DFT results

RhIrO4 [Cmmm]
functional: r2SCAN
orbital-resolved DOS at EF for Rh 4d (eV⁻¹ per Rh atom): 0.50
orbital-resolved DOS at EF for Ir 5d (eV⁻¹ per Ir atom): 0.76
orbital-resolved DOS at EF for O 2p (eV⁻¹ per O atom): 0.27

Zr4CuZn [P4/mcc]
functional: r2SCAN
orbital-resolved DOS at EF for Zr 4d (eV⁻¹ per Zr atom): 1.39
orbital-resolved DOS at EF for Cu 3d (eV⁻¹ per Cu atom): 0.19
orbital-resolved DOS at EF for Zn 3d (eV⁻¹ per Zn atom): 0.025

VMn2Fe5 [I4/mmm]
functional: r2SCAN
orbital-resolved DOS at EF for V 3d (eV⁻¹ per V atom): 0.24
orbital-resolved DOS at EF for Mn 3d (eV⁻¹ per Mn atom): 0.53
orbital-resolved DOS at EF for Fe 3d (eV⁻¹ per Fe atom): 0.72

Nb2Co2Al [P4/mbm]
functional: r2SCAN
orbital-resolved DOS at EF for Nb 4d (eV⁻¹ per Nb atom): 0.51
orbital-resolved DOS at EF for Co 3d (eV⁻¹ per Co atom): 0.42
orbital-resolved DOS at EF for Al 3p (eV⁻¹ per Al atom): 0.27

Zr4NiAg [P4/mcc]
functional: r2SCAN
orbital-resolved DOS at EF for Zr 4d (eV⁻¹ per Zr atom): 1.20
orbital-resolved DOS at EF for Ni 3d (eV⁻¹ per Ni atom): 0.39
orbital-resolved DOS at EF for Ag 4d (eV⁻¹ per Ag atom): 0.069

CsRb2Pa3S8 [Cm]
functional: r²SCAN+rVV10
orbital-resolved DOS at EF for Pa 6d (eV⁻¹ per Pa atom): 0.11
orbital-resolved DOS at EF for Pa 5f (eV⁻¹ per Pa atom): 1.59
orbital-resolved DOS at EF for S 3p (eV⁻¹ per S atom): 0.019

Sr2NiPd3Sb4 [P-4m2]
functional: r2SCAN
orbital-resolved DOS at EF for Sr 4d (eV⁻¹ per Sr atom): 0.35
orbital-resolved DOS at EF for Ni 3d (eV⁻¹ per Ni atom): 0.88
orbital-resolved DOS at EF for Pd 4d (eV⁻¹ per Pd atom): 0.25
orbital-resolved DOS at EF for Sb 5s (eV⁻¹ per Sb atom): 0.049
orbital-resolved DOS at EF for Sb 5p (eV⁻¹ per Sb atom): 0.44

Sc2Zn3Ga2 [C2/m]
functional: r2SCAN
orbital-resolved DOS at EF for Sc 3d (eV⁻¹ per Sc atom): 0.82
orbital-resolved DOS at EF for Zn 3d (eV⁻¹ per Zn atom): 0.012
orbital-resolved DOS at EF for Ga 4s (eV⁻¹ per Ga atom): 0.017
orbital-resolved DOS at EF for Ga 4p (eV⁻¹ per Ga atom): 0.27

Mg2MnRh9 [P4/mmm]
functional: r2SCAN
orbital-resolved DOS at EF for Mn 3d (eV⁻¹ per Mn atom): 0.59
orbital-resolved DOS at EF for Rh 4d (eV⁻¹ per Rh atom): 1.12

Sc2Co3Ge4 [Cmce]
functional: r2SCAN
orbital-resolved DOS at EF for Sc 3d (eV⁻¹ per Sc atom): 0.41
orbital-resolved DOS at EF for Co 3d (eV⁻¹ per Co atom): 0.62
orbital-resolved DOS at EF for Ge 4s (eV⁻¹ per Ge atom): 0.017
orbital-resolved DOS at EF for Ge 4p (eV⁻¹ per Ge atom): 0.19

Mn3Ni2RhAs3 [Amm2]
functional: r2SCAN
orbital-resolved DOS at EF for Mn 3d (eV⁻¹ per Mn atom): 0.31
orbital-resolved DOS at EF for Ni 3d (eV⁻¹ per Ni atom): 0.42
orbital-resolved DOS at EF for Rh 4d (eV⁻¹ per Rh atom): 0.52
orbital-resolved DOS at EF for As 4s (eV⁻¹ per As atom): 0.032
orbital-resolved DOS at EF for As 4p (eV⁻¹ per As atom): 0.25

PdCu3Ga8 [Pm-3m]
functional: r2SCAN
orbital-resolved DOS at EF for Pd 4d (eV⁻¹ per Pd atom): 0.13
orbital-resolved DOS at EF for Cu 3d (eV⁻¹ per Cu atom): 0.094
orbital-resolved DOS at EF for Ga 4s (eV⁻¹ per Ga atom): 0.080
orbital-resolved DOS at EF for Ga 4p (eV⁻¹ per Ga atom): 0.28

CaCu5 [R32]
functional: r2SCAN
orbital-resolved DOS at EF for Ca 3d (eV⁻¹ per Ca atom): 0.44
orbital-resolved DOS at EF for Cu 3d (eV⁻¹ per Cu atom): 0.069

YAl2Si2 [P-3m1]
functional: r2SCAN
orbital-resolved DOS at EF for Y 4d (eV⁻¹ per Y atom): 0.70
orbital-resolved DOS at EF for Al 3p (eV⁻¹ per Al atom): 0.13
orbital-resolved DOS at EF for Si 3p (eV⁻¹ per Si atom): 0.10

Ti3RhPtIn3 [P-6]
functional: r2SCAN
orbital-resolved DOS at EF for Ti 3d (eV⁻¹ per Ti atom): 0.81
orbital-resolved DOS at EF for Rh 4d (eV⁻¹ per Rh atom): 0.28
orbital-resolved DOS at EF for Pt 5d (eV⁻¹ per Pt atom): 0.28
orbital-resolved DOS at EF for In 5s (eV⁻¹ per In atom): 0.025
orbital-resolved DOS at EF for In 5p (eV⁻¹ per In atom): 0.14

TiPt2Cu [I4/mmm]
functional: r2SCAN
orbital-resolved DOS at EF for Ti 3d (eV⁻¹ per Ti atom): 0.88
orbital-resolved DOS at EF for Pt 5d (eV⁻¹ per Pt atom): 0.18
orbital-resolved DOS at EF for Cu 3d (eV⁻¹ per Cu atom): 0.11